Simulation summary

HSE06+D3 predicts that trigonal GaSeCl in P-3m1 has a calculated fundamental gap including spin–orbit effects of 3.14 eV and an E_compound − E_competing phases of 23 meV/atom.
r²SCAN gives tetragonal intermetallic NiPdPtAl in I-4m2 a calculated fundamental gap including spin–orbit effects of 0.00 eV.
r2SCAN+rVV10 predicts that tetragonal NpNTe in P4/nmm has a calculated fundamental gap including spin–orbit effects of 0.00 eV.
r2SCAN+rVV10 predicts that Bi3As in Pmm2 has a calculated fundamental gap including spin–orbit effects of 0.00 eV.